First-principles data

Calculations on Ba2 K1 O5 U1 (space group Immm) with HSE yield a calculated least direct gap of 3.41 eV.

With r²SCAN, we obtain for Al12 Ga2 Zn5 (space group Immm) a nearest neighbours (Ga–Al) of 2.69 Å, a nearest neighbours (Zn–Al) of 2.77 Å and a nearest neighbours (Al–Al) of 2.78 Å.

Calculations on As2 Ce1 O2 Y1 Zn2 (space group P4mm) with r²SCAN yield a field gradient Vzz (O) of -1.03 ×10²¹ V/m², a quadrupole coupling size (O) of 0.639 MHz and a highest NQR line (O) of 0.189 MHz.

Calculations on Ba1 Ce1 O8 P2 (space group C2) with r²SCAN yield a volume of 14.2 Å³ per atom.

With r2SCAN+U, we obtain for Np1 O6 Os1 Pb1 (space group P-31c) a volume of 15.3 Å³ per atom.

Calculations on As3 N1 S3 Sc8 (space group R-3m) with r²SCAN yield a mean interband ε2 from 800 to 2500 nm of 15.

With r²SCAN, we obtain for Mg2 Ni1 P1 (space group Amm2) a unscreened plasma energy of free electrons of 4.80 eV, a least unscreened plasma energy over polarisations of 3.31 eV, a lowest plasmon of 16.44 eV, a plasmonic quality −ε1/ε2 at 633 nm of 0.40, a sunlight absorbed by an opaque piece of 43 % and a daylight through a 10 nm film of 39 %.

Calculations on Ca1 F5 Ru1 (space group P21/c) with r2SCAN shifted to the HSE06 gap yield an onset of direct absorption at 1 per μm of 3.41 eV, a calculated onset above band gap of 0.57 eV, an onset of direct absorption at 10 per μm of 4.00 eV, a direct absorption at 589 nm of 0.00 per μm and an efficiency of an ideal solar cell 0.5 μm thick by direct absorption of 2.5 %.

With r²SCAN, we obtain for Ag2 Mg2 Rh1 (space group Cmmm) a width of hyperbolic range of 0.00 eV and a mean interband ε2 from 800 to 2500 nm of 33.

Calculations on Al4 Ta1 Y1 (space group F-43m) with SCAN yield an energy of formation of -0.32 eV per atom.

Calculations on the (11-20) surface of RhPt2Zn (space group R-3m) (9.6 Å film) with HISS yield a net moment of 0.49 μB per atom.

Calculations on Mn1 O6 Pa1 Sc1 (space group P312) with r2SCAN+U yield a mean Bader basin volume (Mn) of 6.7 Å³, a mean Bader basin volume (Sc) of 8.1 Å³, a mean Bader basin volume (Pa) of 15.8 Å³ and a mean Bader basin volume (O) of 12.9 Å³.